First-principles data

r²SCAN run on In2 Pd8 Se1 in Immm finished: volume of the conventional unit cell (Z = 2) = 361.9 Å³, volume per atom = 16.45 Å³